formula & space group & method & remark & total magnetic moment [μB/formula unit] \\
\hline
BiGa$_{2}$Se$_{4}$ & P4/nnc & r²SCAN+rVV10 & - & 0.00 \\
La(SeO$_{3}$)$_{2}$ & P2$_{1}$/c & DFT-r2SCAN & - & 0.00 \\
V$_{2}$Co$_{3}$ & I4/mmm & PBEsol+SOC & another spin order may be lower & 1.86 \\
RbVCl$_{6}$ & C2/c & r²SCAN+rVV10 & - & 0.00 \\
ScCo$_{2}$ & Fd-3m & vdW-DF-cx & - & 1.6 \\
VNi9Ga2 & P4/mmm & DFT-r2SCAN & - & 0.83 \\
NbMnCoGa & I-4m2 & DFT-r2SCAN & - & 0.00 \\
TiNb5C6 & C2/m & DFT (LDA) & - & 0.00 \\